Computed values

At the PBEsol level, Ta3MoCo2Cu2 (P4mm, #99) (remark: another spin order may be lower) shows a net moment per formula unit of 0.70 μB. At the optB86b-vdW level, Mn3Pb (P63/mmc, #194) (remark: another spin order may be lower) shows a net moment per formula unit of 4.74 μB. At the revPBE level, Co2Ni2AlIn3 (I4mm, #107) (remark: another spin order may be lower) shows a net moment per formula unit of 1.47 μB. At the r2SCAN level, Sc4MgZnGa2 (R-3m, #166) shows a net moment per formula unit of 0.00 μB.